Simulation summary

As substituting for Ag in α′-Ag3In in Pm-3m (1 in 24) was studied in PBEsol (remark: doubtful), where its ΔE_sub equals 0.54 eV.